1. LuYO3 (space group P3m1): SevenNet-0 (machine-learned potential) unit cell volume 66.59 Å³, number of formula units Z 1, volume per atom 13.32 Å³
2. NaInSe2 (space group R-3m): MACE-MPA-0 (machine-learned potential) unit cell volume (hexagonal axes) 295.9 Å³, number of formula units Z 3, volume per atom 24.66 Å³
3. Ti5NbFe6 (space group Immm): SevenNet-l3i5 (machine-learned potential) cell volume (24 atoms) 315.6 Å³, volume per atom 13.15 Å³
4. InCrF6 (space group R-3): HSE06 cell volume V (hexagonal axes) 339.1 Å³, number of atoms in the cell 24
5. LiNiInF6 (space group P321): r²SCAN+U conventional cell volume 312.7 Å³, number of formula units Z 3
6. LuYF6 (space group P-6): r2SCAN volume of the conventional unit cell 103.8 Å³, number of atoms in the cell 8, volume per atom 12.97 Å³
7. silica (SiO2) (space group Ibam): vdW-DF-cx volume of the conventional unit cell (Z = 12) 440.3 Å³, volume per atom 12.23 Å³
8. Ta4C3Si (space group P6_3/mmc): PET-MAD-S 1.6 (machine-learned potential) unit cell volume (Z = 2) 197.0 Å³
9. Sc2V2O7 (space group C2/m): PBEsol cell volume V 276.3 Å³, number of atoms in the cell 22, volume per atom 12.56 Å³
10. BaRuO4 (space group I4_1/amd): OFR2 cell volume 442.4 Å³, number of atoms in the cell 24
11. Os2AlInO8 (space group P-1): r2SCAN cell volume 130.5 Å³, number of formula units Z 1
12. GeSc2Te4 (space group R-3m): LDA unit cell volume (hexagonal axes, Z = 3) 571.1 Å³, volume per atom 27.20 Å³
13. ordered Cd0.5Zn0.5GeAs2 (space group I-4): HSE06 cell volume V 384.5 Å³, number of atoms in the cell 16
14. Hf2Ta3WC6 (space group C2): SevenNet-l3i5 (machine-learned potential) cell volume 277.1 Å³, number of formula units Z 2, volume per atom 11.55 Å³
15. Li3MnB2O6 (space group P2_1/c): PBE+U volume of the conventional unit cell (24 atoms) 227.0 Å³, volume per atom 9.460 Å³
16. LaAc2GaN3 (space group Cmc2_1): r2SCAN volume of the unit cell (28 atoms) 564.5 Å³, volume per atom 20.16 Å³